Calculated properties

crystal; space group; method; result
L12 TiPt3; Pm-3m; OFR2; "volume of the unit cell 59.64 Å³; number of formula units Z 1"
BaScON; Pmmn; r2SCAN+rVV10; "volume of the conventional unit cell 131.8 Å³; number of atoms in the cell 8"
monoclinic Cs2KAg3O6; No. 12; DFT (r2SCAN); unit cell volume (Z = 4) 886.8 Å³
B2 NiAl; -; DFT (PBE); "cell volume V 24.24 Å³; number of atoms in the cell 2"
monoclinic Ba2MnO3; No. 15; r2SCAN+U; "unit cell volume 855.8 Å³; number of atoms in the cell 48"
tetragonal GaAl2P3; No. 119; DFT (PBE); "cell volume 252.6 Å³; number of atoms in the cell 12"
rhombohedral KNbO3; No. 160; vdW-DF-cx; unit-cell volume (hexagonal axes, Z = 3) 194.1 Å³
hP12-WB2; P63/mmc; LAK; "cell volume V 111.2 Å³; number of atoms in the cell 12"
Ge2OF5; C2/m; DFT (r2SCAN); unit-cell volume (Z = 4) 364.5 Å³
orthorhombic InBPAs; No. 31; SCAN; "cell volume 150.2 Å³; number of atoms in the cell 8; volume per atom 18.77 Å³"
orthorhombic Cd2SeTe; No. 31; BLYP; "cell volume (8 atoms) 280.0 Å³; volume per atom 35.01 Å³"
Ta5CoRu5Pt; Imm2; DFT (PBEsol); "unit cell volume 360.1 Å³; number of atoms in the cell 24"
diamond-cubic Ge; -; DFT (PBEsol); "volume of the conventional unit cell (8 atoms) 184.0 Å³; volume per atom 23.00 Å³"
HfZr; P-6m2; DFT (PBEsol); "cell volume V (2 atoms) 44.03 Å³; volume per atom 22.01 Å³"
trigonal BiSBr; No. 156; SevenNet-0+D3(BJ) (machine-learned potential); unit-cell volume (Z = 1) 87.31 Å³
B1 InN; -; GFN1-xTB (tight binding); "unit cell volume 114.6 Å³; number of atoms in the cell 8; volume per atom 14.33 Å³"